{"formula": "Si-terminated CoSi(111)–Ca(111) interface", "xc": "r2SCAN+rVV10", "remark": "this method failed its lab check", "ideal work of separation [J m⁻²]": 2.57, "Wad (capped at 2γ_metal) [J m⁻²]": 1.12, "Young–Dupré contact angle [degrees]": 0}
{"formula": "TbAs(100) on Cu(110), fit 4", "xc": "r2SCAN+rVV10", "ideal work of separation [J m⁻²]": 1.81, "shortest interatomic distance across the interface [angstrom]": 2.31, "ΔΦ (TbAs relative to Cu) [eV]": -0.599}
{"formula": "Pt₂Si(101) on BaF₂(110), fit 2", "xc": "r2SCAN+rVV10", "remark": "this method failed a lab check: work of separation", "ideal work of separation [J m⁻²]": 0.456}
{"formula": "ZrSiO₄(101)–In(101) interface", "xc": "r2SCAN+rVV10", "remark": "this method failed a lab check: a work of adhesion's change between two substrates", "ideal work of separation [J m⁻²]": 0.89, "Wad (capped at 2γ_metal) [J m⁻²]": 0.89}
{"formula": "PtSe₂(0001) on CdP₂(100)", "xc": "r2SCAN+rVV10", "remark": "this method failed a lab check: work of separation", "ideal work of separation [J m⁻²]": 0.42}
{"formula": "Nb₃Al₂C(100) on Hf₃Si₂(100)", "xc": "r2SCAN+rVV10", "ideal work of separation [J m⁻²]": 4.69, "shortest interatomic distance across the interface [angstrom]": 2.21, "ΔΦ (Nb₃Al₂C relative to Hf₃Si₂) [eV]": 0.77}
{"formula": "Ta-terminated tungsten carbide-type TaN(101̄1)–NiAl(110) interface", "xc": "r2SCAN+rVV10", "ideal work of separation [J m⁻²]": 3.53, "Wad (capped at 2γ_metal) [J m⁻²]": 3.53, "Young–Dupré contact angle [degrees]": 40.0, "interfacial distance [angstrom]": 2.31}
{"formula": "Fd-3m LiZn(100) on P4/mmm TiAlN2(001) [rock salt (100)]", "xc": "r2SCAN+rVV10", "ideal work of separation [J m⁻²]": 2.36, "shortest interatomic distance across the interface [angstrom]": 2.02, "ΔΦ (LiZn relative to TiAlN₂) [eV]": 1.73}
{"formula": "TiO2-terminated SrTiO₃(001)–K(110) interface", "xc": "r2SCAN+rVV10", "remark": "this method failed a lab check: a work of adhesion's change between two substrates", "ideal work of separation [J m⁻²]": 1.11, "Wad (capped at 2γ_metal) [J m⁻²]": 0.26, "Young–Dupré contact angle [degrees]": 0}
{"formula": "Pbcn BiVO4(010) on R-3c GaF3(01-12)", "xc": "r2SCAN+rVV10", "ideal work of separation [J m⁻²]": 1.11, "shortest interatomic distance across the interface [angstrom]": 1.96, "interface dipole potential [eV]": -2.35}
{"formula": "cubic C(100) on BaTe(100)", "xc": "r2SCAN+rVV10", "ideal work of separation [J m⁻²]": 0.621, "shortest interatomic distance across the interface [angstrom]": 3.21, "interface dipole potential [eV]": 1.01}
{"formula": "tetragonal MoO₂(100) on YScO₃(110)", "xc": "r2SCAN+rVV10", "remark": "this method failed a lab check: work of separation", "ideal work of separation [J m⁻²]": 1.94}
{"formula": "KHoS₂(101̄4) on MoSe₂(0001)", "xc": "r2SCAN+rVV10", "ideal work of separation [J m⁻²]": 0.334, "shortest interatomic distance across the interface [angstrom]": 3.44, "interface dipole potential [eV]": -0.248}
{"formula": "BaHCl(001) on ZnTe(100)", "xc": "r2SCAN+rVV10", "ideal work of separation [J m⁻²]": 0.450, "shortest interatomic distance across the interface [angstrom]": 2.58, "interface dipole potential [eV]": -0.426}
{"formula": "YPt₃(110) on Gd₂Ti₂O₇(110)", "xc": "r2SCAN+rVV10", "remark": "this method failed a lab check: work of separation", "ideal work of separation [J m⁻²]": 1.31}
{"formula": "Bi₂GeO₅(100) on CdO(100)", "xc": "r2SCAN+rVV10", "ideal work of separation [J m⁻²]": 1.29, "shortest interatomic distance across the interface [angstrom]": 2.17, "interface dipole potential [eV]": 0.251}